Computed values

Calculations on EuBa$_6$Cl$_2$F$_{12}$ [P$\bar{6}$, No. 174] with DFT-r2SCAN yield a μ$_{0M}$ of 0.20 T. Calculations on RhCr$_3$As$_4$ [P2/m, No. 10] with DFT-r2SCAN yield a μ$_{0M}$ of 0.31 T and a Fermi-level spin polarization of 66 %. Calculations on Np$_2$UCs$_3$S$_6$ [C2/m, No. 12] with r2SCAN+rVV10 yield a μ$_{0M}$ of 0.35 T and a Fermi-level spin polarization of 100 %. Calculations on V$_9$Ta$_4$ [R$\bar{3}$m, No. 166] with DFT-r2SCAN yield a μ$_{0M}$ of 0.060 T and a Fermi-level spin polarization of -17 %. With DFT-r2SCAN, we obtain for alpha″-Fe$_8$N a μ$_{0M}$ of 2.43 T and a Fermi-level spin polarization of -39 %. When it is measured, the saturation magnetisation is 2.41 T (298 K). With DFT-r2SCAN, we obtain for Bi$_2$CeLi$_3$S$_6$ [C2/m, No. 12] a μ$_{0M}$ of 0.044 T. Calculations on PaNiCeS$_4$ [P$\bar{1}$, No. 2] with DFT-r2SCAN yield a μ$_{0M}$ of 0.078 T. Calculations on Pd$_8$Fe$_2$As [C2/m, No. 12] with DFT-r2SCAN yield a μ$_{0M}$ of 0.60 T and a Fermi-level spin polarization of -38 %. Calculations on Ce$_8$C$_4$O$_3$ [C2/m, No. 12] with DFT-r2SCAN yield a μ$_{0M}$ of 0.30 T and a Fermi-level spin polarization of 52 %. With r2SCAN+U+rVV10, we obtain for MnBe$_2$CsCl$_8$ [P$\bar{1}$, No. 2] a μ$_{0M}$ of 0.17 T. With DFT-r2SCAN, we obtain for AlCuHf [Amm2, No. 38] a μ$_{0M}$ of 0.22 T and a Fermi-level spin polarization of -1 %. Calculations on TiYNa$_2$S$_4$ [P2/m, No. 10] with DFT-r2SCAN yield a μ$_{0M}$ of 0.070 T. Calculations on Rb3Np3SnSe8 [P2/m] with r2SCAN+rVV10 yield a μ$_{0M}$ of 0.26 T and a Fermi-level spin polarization of 86 %. With r2SCAN+U, we obtain for Cr$_2$GaInO$_6$ [R3, No. 146] a μ$_{0M}$ of 0.67 T. With DFT-r2SCAN, we obtain for Ru$_5$FeNb$_4$ [C2/m, No. 12] a μ$_{0M}$ of 0.15 T and a Fermi-level spin polarization of 21 %. With DFT-r2SCAN, we obtain for Rh$_3$MnNb$_2$ [Cmmm, No. 65] a μ$_{0M}$ of 0.27 T and a Fermi-level spin polarization of -49 %. Calculations on Ni$_3$Fe [Imm2, No. 44] with DFT-r2SCAN yield a μ$_{0M}$ of 1.35 T and a Fermi-level spin polarization of -74 %. When Ni3Fe (Cu3Au type, Pm-3m) is measured, the saturation magnetisation is 1.257 T (ordered, approximate). With DFT-r2SCAN, we obtain for PtNiMo$_2$ [Pmm2, No. 25] a μ$_{0M}$ of 0.057 T and a Fermi-level spin polarization of -7 %. Calculations on Cr$_2$FeSeS$_3$ [Cm, No. 8] with DFT-r2SCAN yield a μ$_{0M}$ of 0.19 T. Calculations on EuSiP$_2$O$_8$ [C2/m, No. 12] with DFT-r2SCAN yield a μ$_{0M}$ of 0.58 T. Calculations on RuKRbF$_6$ [P312, No. 149] with DFT-r2SCAN yield a μ$_{0M}$ of 0.13 T. Calculations on Pd$_9$Ce$_2$Sb$_3$ [Cmcm, No. 63] with DFT-r2SCAN yield a μ$_{0M}$ of 0.00 T and a Fermi-level spin polarization of 0.0 %. With r2SCAN+rVV10, we obtain for Rb5N2I4 [P2/m] a μ$_{0M}$ of 0.028 T. Calculations on GaAu$_2$Sr$_5$ [I4/mcm, No. 140] with DFT-r2SCAN yield a μ$_{0M}$ of 0.011 T and a Fermi-level spin polarization of 15 %.